Computed values

| Compound | Symmetry | Case | Functional | Remark | Result |
|---|---|---|---|---|---|
| SrSnOTe | Pnma, #62 | evaluated at temperature T = 300 K | r2SCAN+rVV10 | - | intragrain lattice thermal conductivity along a for a grain size of 100 nm 0.83 W/(m K); κL along b in a single 100 nm grain 1.4 W/(m K); κL ∥ c (within one 100 nm grain) 0.84 W/(m K) |
| Pt3Ga2S2 | R-3m, #166 | - | DFT-r2SCAN | - | absorptive part of the interband relative permittivity at 3 eV 8.2; absorptive part of the interband relative permittivity at 5 eV 9.4 |
| BaMg2ZnGa | I4mm | - | DFT-r2SCAN | - | shear modulus of elasticity 22.9 GPa; Young's modulus E 57.3 GPa; Poisson's ratio ν 0.25; theoretical density 4.12 g cm⁻³; modulus of hydrostatic compression 37.9 GPa; AU 0.55 |
| Zr2ZnN | P63/mmc, #194 | - | AM05 | - | near-Fermi-level density of states (DOS, window half-width ≈ 0.2 eV) 0.474 states/eV per atom |
| CaEuAuBi | F-43m, #216 | - | r2SCAN+rVV10 | - | E_f -0.95 eV per atom |
| ZrPdZn2 | Cmcm, #63 | - | DFT-r2SCAN | - | DOS at the Fermi level 0.73 per eV per atom |
| Sr2Cu2CoAlO7 | Ima2, #46 | - | DFT-HSE06 | - | largest unsigned sphere-projected magnetic moment among cobalt sites 2.85 Bohr magnetons; largest unsigned sphere-projected magnetic moment among copper sites 0.70 Bohr magnetons; largest unsigned sphere-projected magnetic moment among oxygen sites 0.22 Bohr magnetons |
| Pt9In2Ga | P4/mmm, #123 | - | DFT-r2SCAN | - | absorptive part of the interband relative permittivity at 3 eV 14; absorptive part of the interband relative permittivity at 5 eV 7.6 |
| 3R-WSe2 | R3m, #160 | W vacancy (VW) | r2SCAN+rVV10 with HSE06 band edges | further charges may be stable | E(1+/0) - E_VBM 0.03 eV; E_CBM - E(1+/0) 1.51 eV; E(0/1-) - E_VBM 0.50 eV; E_CBM - E(0/1-) 1.04 eV; E(1-/2-) - E_VBM 0.89 eV; E_CBM - E(1-/2-) 0.65 eV |
| AgBiCr2O8 | I-4, #82 | Cr vacancy (VCr), Wyck. 2d, x/a = 0, y/b = 0.5, z/c = 0.75 | r2SCAN with HSE06 band edges | By its imaginary polar vibration the perfect crystal would distort at 0 K, and these numbers are for the undistorted form | reorganisation energy λ for electron capture by a centre of charge -5 0.33 eV; average phonon energy for electron capture in charge state -5 37 meV; lower limit of the Huang-Rhys parameter for electron capture at q = -5 9.0 |
| Zn2GeTe4 | I-42m, #121 | +1.5% axial strain in the [100] direction | DFT-HSE06 | - | lowest optical phonon frequency at Γ (imaginary shown as negative) 54.86 cm^-1 |
| HfN(100)/SiSe2(110) | - | - | r2SCAN+rVV10 with HSE06 band edges | this method failed a lab check: a barrier's change between two metals on one substrate | electron Schottky barrier 0.194 eV; hole Schottky barrier 2.46 eV |
| KSCN | Pbcm, #57 | - | DFT-r2SCAN | - | vibrational contribution to the free energy at 50 K 73 meV per atom; vibrational contribution to the free energy at 100 K 69 meV per atom; vibrational contribution to the free energy at 200 K 50 meV per atom; vibrational contribution to the free energy at 298 K 23 meV per atom; vibrational contribution to the free energy at 600 K -96 meV per atom; vibrational contribution to the free energy at 1000 K -307 meV per atom |
| Tl8SI3Cl3 | R-3m, #166 | - | r2SCAN+rVV10 | - | nearest-neighbour Tl–S distance 3.00 Å; nearest-neighbour Tl–Cl distance 3.17 Å; nearest-neighbour Tl–I distance 3.45 Å |
| ScMg2Ag2 | Cmmm, #65 | - | DFT-r2SCAN | - | reflectivity (450 nm) 61 %; reflectivity (550 nm) 58 %; reflectivity (633 nm) 56 %; reflectivity (650 nm) 56 % |
| LiLa2VO6 | P-1, #2 | - | DFT-r2SCAN | - | mean Li on-site force constant 76 N/m; mean La on-site force constant 196 N/m; mean V on-site force constant 800 N/m; mean O on-site force constant 197 N/m |